[PET-OMat-S (machine-learned potential)] BaSr2Te3 (P-3m1): mean lattice thermal conductivity at 300 K = 4.418 W/(m K), lattice thermal conductivity across the c axis at 300 K = 4.474 W/(m K), lattice thermal conductivity along the c axis at 300 K = 4.306 W/(m K), mean lattice thermal conductivity at 300 K with a single isotope of each element = 4.521 W/(m K)
[r2SCAN meta-GGA] hexagonal Nb-Ru-Sn compound NbRuSn (P-62m): field gradient Vzz (Nb) = 6.28 ×10²¹ V/m², field gradient's asymmetry (Nb) = 0.85, quadrupole coupling size (Nb) = 48.6 MHz, highest NQR line (Nb) = 7.60 MHz, field gradient Vzz (Sn) = 14.3 ×10²¹ V/m², field gradient's asymmetry (Sn) = 0.20
[r2SCAN+rVV10] orthorhombic potassium cerium gold sulfide (KCeAuS3) (Cmcm): mean Bader charge (K) = 0.83 e, mean Bader charge (Ce) = 1.93 e, mean Bader charge (Au) = -0.01 e, mean Bader charge (S) = -0.92 e
[r2SCAN with HSE06 band edges] sillenite-type Bi12SiO20, oxygen-site nitrogen (N_{O}), Wyckoff site 8c, atomic coordinates 0.2, 0.2, 0.2 (remark: further charges may be stable): transition level above valence band (+3/-1) = 1.21 eV, transition level below conduction band (+3/-1) = 2.40 eV
[r2SCAN+rVV10] monoclinic platinum indium telluride (Pt2In2Te5) (P2/m): energy of formation = -0.34 eV per atom
[PET-MAD-S 1.6 (machine-learned potential)] orthorhombic Mg-In-Zn-Sn compound MgIn2ZnSn2 (Ibam): energy of formation = 0.00 eV per atom
[r2SCAN+rVV10] rhombohedral thallium silver scandium chloride (Tl2AgScCl6) (R-3): nearest neighbours (Sc–Cl) = 2.48 Å, nearest neighbours (Ag–Cl) = 2.69 Å, nearest neighbours (Tl–Cl) = 3.18 Å
[r2SCAN+rVV10] rhombohedral platinum sulfide (PtS2) (R-3m), temperature: 300 K: median free path (heat carriers) = 220 nm, median speed (heat carriers) = 3.0 km/s, median lifetime (heat carriers) = 53 ps
[HSE06 hybrid DFT] c-In2O3, pair made of an indium-site vacancy and the hydrogen interstitial (V_{In}–H_{i}) (remark: the host may rearrange around v_In–H_i(+1)): net spin moment (charge +1) = 1 μB
[DFT (PBEsol)] tetragonal lithium yttrium sulfide (LiYS2) (I-42d): lowest optical phonon at the zone centre (negative if imaginary) = 76.77 cm⁻¹, mean electronic relative permittivity = 4.460, long-wavelength refractive index (mean over directions) = 2.112, birefringence (extraordinary less ordinary index) = 0.051
[r2SCAN meta-GGA] Hf3Zn2Ga4 (C2/m): interband ε2 (3 eV) = 17, interband ε2 (5 eV) = 14
[r2SCAN+rVV10 with HSE06 band edges] film of Nb4AlC3(0001) on rhombohedral Al2O3(0001) (remark: this method failed a lab check: a barrier's change between two metals on one substrate): electron barrier = 4.08 eV, hole barrier = 4.11 eV
[r2SCAN+rVV10 and r2SCAN] monoclinic BaAg2SnSe2S2 (C2) (remark: signs depend on the cell's orientation): piezoelectric stress coefficient (e34) = -0.04 C/m², piezoelectric stress coefficient (e36) = 0.11 C/m²
[r2SCAN meta-GGA] rhombohedral CsNO3 (R3m): electronic permittivity by r2SCAN = 2.38
[r2SCAN+rVV10] I4/mmm Cs2HgO2(101) on I4/mmm Bi2O2Se(103): work of separation = 0.63 J/m², shortest distance across = 2.17 Å, interface dipole = -3.12 eV
[r2SCAN meta-GGA] orthorhombic V-Pd compound VPd2 (Immm), temperature: 600 K: median speed (heat carriers along the best direction) = 1.7 km/s, median lifetime (heat carriers along the best direction) = 2.6 ps
[DFT (PBEsol)] tetragonal calcium rhodium gallium germanide (CaRh2GaGe) (P4/nmm), (100) surface, 8.3 Å thick film: work function = 4.03 eV
[r2SCAN+rVV10 with HSE06 band edges] W2MoSe6 (P-6m2), Se vacancy, site 2h at 1/3 2/3 0.41, in the growth that favours it most (remark: further charges may be stable): formation energy with Fermi level at valence band top (charge 0) = 2.21 eV, formation energy with Fermi level at valence band top (charge -1) = 3.51 eV, formation energy with Fermi level at valence band top (charge -2) = 5.16 eV
[r2SCAN+rVV10 shifted to the HSE06 gap] In2GaCl3 (P-1): refractive index at long wavelengths = 2.51, electronic permittivity = 6.31, refractive index at 589 nm = 2.84, birefringence at long wavelengths = 0.278, birefringence at 589 nm = 0.532, onset of direct absorption at 1 per μm = 2.02 eV
[HSE06+D3] LiH3S2 (C2/m): volume = 16.4 Å³ per atom
[r2SCAN+rVV10] monoclinic rubidium potassium barium bromide (Rb2K3BaBr6) (C2/m): electrons per atom (filled shells, Br 4p) = 5.8, band centre from the Fermi level (filled shells, Br 4p) = -6.02 eV
[r2SCAN meta-GGA] tetragonal palladium phosphide (Pd8P) (I4/mmm): absorption of a small sphere in water (400 to 700 nm) = 16 μm²/μm³, absorption of a small sphere in water (700 to 1350 nm) = 3.0 μm²/μm³
[r2SCAN meta-GGA] cubic ytterbium ruthenium hydride (Yb2RuH6) (Fm-3m): rms displacement along one axis at 298 K (Yb) = 0.085 Å, rms displacement along one axis at 298 K (Ru) = 0.068 Å, rms displacement along one axis at 298 K (H) = 0.154 Å
[r2SCAN meta-GGA] tetragonal hafnium molybdenum boride (Hf2MoB2) (P4/mbm): states at the Fermi level = 0.45 per eV per atom
[r2SCAN meta-GGA] monoclinic Sc6As2S (010) surface (C2/m), Sc6As2S-terminated, with Sc6As2S beneath: surface energy = 1.40 J/m²
[r2SCAN+rVV10] triclinic KH2S4 (P1): energy above hull = 81 meV/atom, cohesive energy = 2.91 eV/atom, density = 1.90 g/cm³
[r2SCAN+SOC] monoclinic AsO2 (P21/m): valence spin splitting = 0.00 meV, valence spin splitting coefficient α = 0.00 eV Å, conduction spin splitting = 0.00 meV, conduction spin splitting coefficient α = 0.00 eV Å
[r2SCAN+U] Ba3MnHf2O9 (P-3m1): elastic constant (C11) = 320 GPa, elastic constant (C12) = 95.9 GPa, elastic constant (C13) = 95.9 GPa, elastic constant (C33) = 316 GPa, elastic constant (C44) = 114 GPa, elastic constant (C14) = -2.8 GPa
[r2SCAN meta-GGA] Sc2SiI2 (R-3m): electron-phonon coupling λ with 0.1 electrons per atom in r2SCAN = 0.12, logarithmic mean energy of the phonons that couple with 0.1 electrons per atom in r2SCAN = 21.3 meV, superconducting temperature by anisotropic theory with 0.1 electrons per atom in r2SCAN = 0.0 K, superconducting temperature with 0.1 electrons per atom in r2SCAN = 0.0 K
[DD-RSH-CAM] rhombohedral cadmium zinc selenide (Cd4ZnSe5) (R3m), hydrogen interstitial (H_{i}): transition level above valence band (+1/-1) = 1.84 eV, transition level below conduction band (+1/-1) = 0.24 eV
[r2SCAN+U] ZnNiF4 (C2/c): electron mass (at 14° from the normal to the bc plane) = 0.47 m_e, electron mass (along b) = 0.49 m_e, electron mass (at 14° from c) = 0.52 m_e
[r2SCAN meta-GGA] tetragonal V-W compound VW7 (P4/mmm): shear modulus = 146 GPa, Young's modulus = 377 GPa, Poisson ratio = 0.29, density = 17.8 g/cm³, hydrostatic bulk modulus = 305 GPa, universal anisotropy index = 0.06